Simulation summary

Task: estimate the SevenNet-0 (machine-learned potential) result for monoclinic HfNb2TiSi8 (Cm).
Answer: volume of the conventional unit cell 367.9 Å³ and number of atoms in the cell 24

Task: estimate the DFT (r2SCAN) result for TaPd2Cu (P4/mmm).
Answer: volume of the conventional unit cell (Z = 1) 58.72 Å³ and volume per atom 14.68 Å³

Q: What does DFT (PBEsol) give for tetragonal LaNiBi2 (P4/nmm)?
A: The volume of the conventional unit cell (Z = 2) is 201.8 Å³.

Q: What does DFT (r2SCAN) give for tetragonal CaAgZn3 (I4mm)?
A: The volume of the conventional unit cell (10 atoms) is 194.3 Å³.

Q: What does DFT (PBE) give for orthorhombic ZnB2O4 (P21212)?
A: The volume of the conventional unit cell is 182.0 Å³ and the number of formula units Z is 2.

Task: estimate the hybrid DFT (HSE06) result for hexagonal YSF (P63/mmc).
Answer: volume of the conventional unit cell (12 atoms) 237.0 Å³ and volume per atom 19.75 Å³

Task: estimate the DFT (PBEsol) result for tetragonal MoAg2Cu (I4/mmm).
Answer: volume of the conventional unit cell 120.5 Å³ and number of atoms in the cell 8

Q: What does DFT (LDA) give for rock-salt ScN (Fm-3m)?
A: The volume of the conventional unit cell is 86.82 Å³ and the number of formula units Z is 4.

Task: estimate the PET-MAD-S 1.6 (machine-learned potential) result for hexagonal Y3PdIn5 (P-62m).
Answer: volume of the conventional unit cell (Z = 1) 217.2 Å³

Q: What does DFT (r2SCAN) give for rhombohedral Cr2FeCoO6 (R3)?
A: The volume of the conventional unit cell (hexagonal axes, 30 atoms) is 285.9 Å³ and the volume per atom is 9.530 Å³.

Task: estimate the LAK result for cubic Ba2WAlO6 (Fm-3m).
Answer: volume of the conventional unit cell (40 atoms) 510.7 Å³ and volume per atom 12.77 Å³

Q: What does hybrid DFT (HSE06) give for chalcopyrite MgSnP2?
A: The volume of the conventional unit cell (16 atoms) is 398.9 Å³.

Q: What does DFT (PBE) give for tetragonal PbTi2SiO6 (P4/mmm)?
A: The volume of the conventional unit cell (10 atoms) is 120.1 Å³ and the volume per atom is 12.01 Å³.

Task: estimate the r2SCAN+rVV10 result for trigonal Sb6Te13 (P-3m1).
Answer: volume of the conventional unit cell 631.4 Å³, number of formula units Z 1 and volume per atom 33.23 Å³

Task: estimate the hybrid DFT (HSE06) result for monoclinic Al2Te3 (Cc).
Answer: volume of the conventional unit cell (20 atoms) 652.4 Å³

Q: What does r2SCAN+rVV10 give for Ca2CdZn2Se5 (I-4m2)?
A: The volume of the conventional unit cell (Z = 2) is 562.0 Å³.